Calculated properties

DFT (PBEsol) run on cubic ZrIrBi (F-43m) finished: minimum optical phonon frequency ω_min at the Γ point (imaginary modes negative) = 150.0 cm-1, mean linear expansion coefficient α at 300 K = 7.101 ppm/°C, Grüneisen parameter at 300 K = 1.740, isobaric heat capacity C_p at T = 300 K = 72.57 J/(mol K), S_298.15 = 111.15 J/(mol K)
PET-OMAD-S (machine-learned potential) run on In4PAs3 (P-4m2) finished: minimum optical phonon frequency ω_min at the Γ point (imaginary modes negative) = 46.50 cm-1, mean linear expansion coefficient α at 300 K = 4.961 ppm/°C, Grüneisen parameter at 300 K = 0.582, isobaric heat capacity C_p at T = 300 K = 188.72 J/(mol K), S_298.15 = 300.08 J/(mol K)
r2SCAN meta-GGA run on rhombohedral Hf2C (R-3m) finished: minimum optical phonon frequency ω_min at the Γ point (imaginary modes negative) = 138.7 cm-1, mean linear expansion coefficient α at 300 K = 4.805 ppm/°C, Grüneisen parameter at 300 K = 0.943, isobaric heat capacity C_p at T = 300 K = 63.39 J/(mol K), S_298.15 = 82.35 J/(mol K)
r2SCAN meta-GGA run on BaYAgS3 (Cmcm) finished: minimum optical phonon frequency ω_min at the Γ point (imaginary modes negative) = 53.58 cm-1, mean linear expansion coefficient α at 300 K = 15.81 ppm/°C, Grüneisen parameter at 300 K = 1.626, isobaric heat capacity C_p at T = 300 K = 144.18 J/(mol K), S_298.15 = 216.36 J/(mol K)
PET-OMAD-S (machine-learned potential) run on rhombohedral CaLaPTe (R3m) finished: minimum optical phonon frequency ω_min at the Γ point (imaginary modes negative) = 91.42 cm-1, mean linear expansion coefficient α at 300 K = 13.28 ppm/°C, basal-plane linear expansion coefficient α_⊥ at 300 K = 18.79 ppm/°C, linear thermal expansion coefficient parallel to the c axis at 300 K = 2.263 ppm/°C, Grüneisen parameter at 300 K = 1.614, isobaric heat capacity C_p at T = 300 K = 97.20 J/(mol K)
DFT (PBEsol) run on hexagonal close-packed Pb finished: minimum optical phonon frequency ω_min at the Γ point (imaginary modes negative) = 26.75 cm-1, mean linear expansion coefficient α at 300 K = 25.40 ppm/°C, basal-plane linear expansion coefficient α_⊥ at 300 K = 25.93 ppm/°C, linear thermal expansion coefficient parallel to the c axis at 300 K = 24.33 ppm/°C, Grüneisen parameter at 300 K = 2.618, isobaric heat capacity C_p at T = 300 K = 26.69 J/(mol K); vs measured: Pb (Fm-3m): Grüneisen parameter = 2.78 (at normal volume (V/V0 = 1)); Pb (face-centered cubic, Fm-3m): heat capacity = 26.9 J/(mol K); Pb (fcc, Fm-3m): linear thermal expansion coefficient = 29.5 10⁻⁶/K (283 to 373 K), linear thermal expansion coefficient = 29.1 10⁻⁶/K (293 to 373 K, mean coefficient); Pb (phase not stated): linear thermal expansion coefficient = 29 10⁻⁶/K (polycrystal, approximate mean value)
PET-OMAD-S (machine-learned potential) run on cubic Y2PtAu (Fm-3m) finished: minimum optical phonon frequency ω_min at the Γ point (imaginary modes negative) = 43.29 cm-1, mean linear expansion coefficient α at 300 K = 13.78 ppm/°C, Grüneisen parameter at 300 K = 2.279, isobaric heat capacity C_p at T = 300 K = 100.36 J/(mol K), S_298.15 = 193.04 J/(mol K)
r2SCAN meta-GGA run on tetragonal VGe2 (I4/mmm) finished: minimum optical phonon frequency ω_min at the Γ point (imaginary modes negative) = 166.4 cm-1, mean linear expansion coefficient α at 300 K = 11.47 ppm/°C, basal-plane linear expansion coefficient α_⊥ at 300 K = 10.95 ppm/°C, linear thermal expansion coefficient parallel to the c axis at 300 K = 12.50 ppm/°C, Grüneisen parameter at 300 K = 1.861, isobaric heat capacity C_p at T = 300 K = 71.67 J/(mol K)
DFT (PBEsol) run on B8 BaO finished: minimum optical phonon frequency ω_min at the Γ point (imaginary modes negative) = 81.80 cm-1, mean linear expansion coefficient α at 300 K = 15.63 ppm/°C, basal-plane linear expansion coefficient α_⊥ at 300 K = 16.14 ppm/°C, linear thermal expansion coefficient parallel to the c axis at 300 K = 14.63 ppm/°C, Grüneisen parameter at 300 K = 1.840, isobaric heat capacity C_p at T = 300 K = 47.64 J/(mol K); vs measured: BaO (B1, Fm-3m): linear thermal expansion coefficient = 17.8 10⁻⁶/K (293 to 1148 K); BaO (Fm-3m): Grüneisen parameter = 1.56, heat capacity = 47.3 J/(mol K) (298.15 K); BaO (cubic, Fm-3m): linear thermal expansion coefficient = 17.8 10⁻⁶/K
r2SCAN meta-GGA run on Ge3SiO8 (C2/m) finished: minimum optical phonon frequency ω_min at the Γ point (imaginary modes negative) = 180.2 cm-1, mean linear expansion coefficient α at 300 K = 4.610 ppm/°C, Grüneisen parameter at 300 K = 1.202, isobaric heat capacity C_p at T = 300 K = 193.8 J/(mol K), S_298.15 = 140.0 J/(mol K)
PET-OMAD-S (machine-learned potential) run on cubic TiSeTe (F-43m) finished: minimum optical phonon frequency ω_min at the Γ point (imaginary modes negative) = 81.04 cm-1, mean linear expansion coefficient α at 300 K = 17.80 ppm/°C, Grüneisen parameter at 300 K = 1.463, isobaric heat capacity C_p at T = 300 K = 73.14 J/(mol K), S_298.15 = 114.09 J/(mol K)
r2SCAN meta-GGA run on β-BeO finished: minimum optical phonon frequency ω_min at the Γ point (imaginary modes negative) = 186.8 cm-1, basal-plane linear expansion coefficient α_⊥ at 300 K = 5.096 ppm/°C, linear thermal expansion coefficient parallel to the c axis at 300 K = 3.360 ppm/°C, isobaric heat capacity C_p at T = 300 K = 26.16 J/(mol K), S_298.15 = 14.470 J/(mol K); vs measured: BeO (P63mc): linear thermal expansion coefficient = 6.3 10⁻⁶/K (along c, 301 to 525 K), heat capacity = 25.76 J/(mol K) (300 K); BeO (hexagonal, P63mc): linear thermal expansion coefficient = 8.5 10⁻⁶/K (single crystal, in the basal plane, 293 to 1073 K), standard entropy = 14 J/(mol K)
r2SCAN meta-GGA run on trigonal Sc3YAl2N6 (P-3m1) finished: minimum optical phonon frequency ω_min at the Γ point (imaginary modes negative) = 99.12 cm-1, mean linear expansion coefficient α at 300 K = 8.584 ppm/°C, Grüneisen parameter at 300 K = 1.943, isobaric heat capacity C_p at T = 300 K = 228.2 J/(mol K), S_298.15 = 195.6 J/(mol K)
DFT (PBEsol) run on tetragonal ZrAl2Ge (I4/mmm) finished: minimum optical phonon frequency ω_min at the Γ point (imaginary modes negative) = 90.91 cm-1, mean linear expansion coefficient α at 300 K = 11.37 ppm/°C, basal-plane linear expansion coefficient α_⊥ at 300 K = 9.862 ppm/°C, linear thermal expansion coefficient parallel to the c axis at 300 K = 14.38 ppm/°C, Grüneisen parameter at 300 K = 1.700, isobaric heat capacity C_p at T = 300 K = 94.16 J/(mol K)
r2SCAN meta-GGA run on tetragonal NiCu2In (P4/mmm) finished: minimum optical phonon frequency ω_min at the Γ point (imaginary modes negative) = 128.0 cm-1, mean linear expansion coefficient α at 300 K = 15.89 ppm/°C, Grüneisen parameter at 300 K = 2.320, isobaric heat capacity C_p at T = 300 K = 99.76 J/(mol K), S_298.15 = 143.76 J/(mol K)
r2SCAN meta-GGA run on cubic Mg3TlN (Pm-3m) finished: minimum optical phonon frequency ω_min at the Γ point (imaginary modes negative) = 133.7 cm-1, mean linear expansion coefficient α at 300 K = 14.88 ppm/°C, Grüneisen parameter at 300 K = 1.562, isobaric heat capacity C_p at T = 300 K = 113.45 J/(mol K), S_298.15 = 139.70 J/(mol K)
r2SCAN meta-GGA run on YO2 (C2/m) finished: minimum optical phonon frequency ω_min at the Γ point (imaginary modes negative) = 139.0 cm-1, mean linear expansion coefficient α at 300 K = 6.064 ppm/°C, Grüneisen parameter at 300 K = 1.057, isobaric heat capacity C_p at T = 300 K = 59.19 J/(mol K), S_298.15 = 57.60 J/(mol K)
DFT (PBEsol) run on cubic RhSn2 (Fm-3m) finished: minimum optical phonon frequency ω_min at the Γ point (imaginary modes negative) = 143.9 cm-1, mean linear expansion coefficient α at 300 K = 11.09 ppm/°C, Grüneisen parameter at 300 K = 1.994, isobaric heat capacity C_p at T = 300 K = 74.58 J/(mol K), S_298.15 = 117.57 J/(mol K)
r2SCAN meta-GGA run on tetragonal MgAu2Al (P4/mmm) finished: minimum optical phonon frequency ω_min at the Γ point (imaginary modes negative) = 34.81 cm-1, mean linear expansion coefficient α at 300 K = 20.73 ppm/°C, Grüneisen parameter at 300 K = 3.040, isobaric heat capacity C_p at T = 300 K = 100.68 J/(mol K), S_298.15 = 166.92 J/(mol K)
DFT (PBEsol) run on cubic NiGaP (F-43m) finished: minimum optical phonon frequency ω_min at the Γ point (imaginary modes negative) = 218.5 cm-1, mean linear expansion coefficient α at 300 K = 12.66 ppm/°C, Grüneisen parameter at 300 K = 1.897, isobaric heat capacity C_p at T = 300 K = 70.92 J/(mol K), S_298.15 = 90.18 J/(mol K)
DFT (PBEsol) run on orthorhombic MgCrO4 (Cmcm) finished: minimum optical phonon frequency ω_min at the Γ point (imaginary modes negative) = 129.1 cm-1, mean linear expansion coefficient α at 300 K = 10.48 ppm/°C, Grüneisen parameter at 300 K = 0.803, isobaric heat capacity C_p at T = 300 K = 107.52 J/(mol K), S_298.15 = 104.88 J/(mol K)
DFT (PBEsol) run on cubic MgRh2Al (Fm-3m) finished: minimum optical phonon frequency ω_min at the Γ point (imaginary modes negative) = 194.9 cm-1, mean linear expansion coefficient α at 300 K = 9.278 ppm/°C, Grüneisen parameter at 300 K = 1.763, isobaric heat capacity C_p at T = 300 K = 91.28 J/(mol K), S_298.15 = 103.76 J/(mol K)
r2SCAN meta-GGA run on MgS2 (Pnnm) finished: minimum optical phonon frequency ω_min at the Γ point (imaginary modes negative) = 92.95 cm-1, mean linear expansion coefficient α at 300 K = 10.27 ppm/°C, Grüneisen parameter at 300 K = 1.070, isobaric heat capacity C_p at T = 300 K = 66.21 J/(mol K), S_298.15 = 74.40 J/(mol K)
PET-OMAD-S (machine-learned potential) run on InGa4N5 (Imm2) finished: minimum optical phonon frequency ω_min at the Γ point (imaginary modes negative) = 94.56 cm-1, mean linear expansion coefficient α at 300 K = 3.916 ppm/°C, Grüneisen parameter at 300 K = 0.785, isobaric heat capacity C_p at T = 300 K = 184.0 J/(mol K), S_298.15 = 184.7 J/(mol K)